Calculated properties

1. Hg1 Mg1 Sb4 Si2 (I-4, #82): r²SCAN unit-cell volume 484.7 Å³, number of formula units Z 2
2. B1 Na1 Pt1 (Pbam, #55): GGA-PBEsol unit-cell volume 182.0 Å³, number of formula units Z 4
3. Mo2 Ti1 (I4/mmm, #139): GGA-PBE unit-cell volume 94.95 Å³, number of formula units Z 2
4. O2 Sb1 (P4$_2$/mnm, #136): GGA-PBEsol unit-cell volume 80.97 Å³, number of atoms in the cell 6, volume per atom 13.50 Å³
5. Re2 S2 Se1 Te1 (Imm2, #44): PET-MAD-S 1.6 (machine-learned potential) unit-cell volume 481.5 Å³, number of atoms in the cell 24, volume per atom 20.06 Å³
6. Fe2 Mn1 (P-3m1, #164): MACE-MPA-0 (machine-learned potential) (remark: not the ground state) unit-cell volume 32.28 Å³, number of formula units Z 1
7. monoclinic Lu$_2$O$_3$ (C2/m, #12): HSE unit-cell volume (30 atoms) 389.1 Å³
8. As2 Ni1 (C2/c, #15): DFT-LDA unit-cell volume 199.3 Å³, number of formula units Z 4
9. Cl6 Hg2 Sr1 (C2/m, #12): r2SCAN+rVV10 unit-cell volume (18 atoms) 519.7 Å³
10. Mg1 Sr2 Te3 (Pnma, #62): r2SCAN+rVV10 unit-cell volume (Z = 4) 810.2 Å³, volume per atom 33.76 Å³
11. Fe1 Pt3 (Cmmm, #65): PET-OMat-S (machine-learned potential) unit-cell volume (Z = 2) 119.2 Å³, volume per atom 14.90 Å³
12. Ga1 Mn1 Y1 (Pnma, #62): r²SCAN unit-cell volume (12 atoms) 246.5 Å³